BiI$_3$ (C2/m); r²SCAN+rVV10; density 5.65 g/cm³; energy above competing phases 39 meV/atom; cohesive energy 2.20 eV/atom [measured: BiI3 (R-3): cohesive energy 1.62 eV per atom (heats of formation); BiI3 (hexagonal, R-3): density 5.778 g/cm³ (288 K)]
InMgSc (P3m1); r²SCAN; bulk modulus 60 GPa
KCuSe (P63/mmc); r²SCAN; density 4.18 g/cm³; energy above competing phases 8 meV/atom
NbRuAs (F-43m), temperature: 300; Boltzmann equation in r²SCAN; mean lattice thermal conductivity in r2SCAN at 300 K 38.4 W/(m K)
Al$_2$RuNi (P4/mmm); PBEsol; density of states within about 0.2 eV of the Fermi level 0.346 states/eV per atom; mean Fermi velocity 5.357 10⁵ m/s; shear modulus (Hill average) 108.7 GPa; Young's modulus (Hill average) 274.1 GPa; elastic constant C11 303.6 GPa; elastic constant C12 139.8 GPa
ZrNiP (P63/mmc); r²SCAN; mean ε2 of the transitions between bands from 800 to 2500 nm 17.1; mean absorption of a small sphere in water from 700 to 1350 nm 7.0 μm² per μm³; mean absorption of a small sphere in water from 400 to 700 nm 13.2 μm² per μm³
rutile SnO$_2$, (001) plane strained biaxially by -3%, remaining dimensions unchanged; revTPSS; energy relative to the unstrained cell 33.79 meV/atom; mean in-plane stress, positive in tension -13.95 GPa
Cr$_2$RbF$_6$ (I$\bar{4}$m2); r²SCAN+U; density 3.80 g/cm³; energy above competing phases 44 meV/atom
Fe$_2$SrS$_3$ (Pm); r²SCAN linear response; magnon bandwidth by linear response 321 meV; Curie-Weiss temperature by linear response 91 K; magnon speed by linear response 46.4 km/s; mean-field Néel temperature by linear response 1425 K
C54-TiSi$_2$, uniaxial [010] strain of +1.5%; PBE; density of states within about 0.2 eV of the Fermi level 0.378 states/eV per atom; energy relative to the unstrained cell 2.773 meV/atom; uniaxial stress, positive in tension 4.306 GPa
Mg3(BO3)2 (Pnnm), carriers: electrons; full matrix elements in PBEsol, on HSE06's bands; electron mobility from full matrix elements 120 cm²/(V s)
InCl (Cmcm), gap: HSE06, wavelength: 450, thickness: 500; r²SCAN+rVV10 with independent particles and HSE06's gap; spread of the onset of absorption between polarisations 0.95 eV; absorption coefficient at 450 nm 10.93 per μm; limiting solar efficiency of a film 500 nm thick 20.5 %; electronic permittivity by independent particles 6.40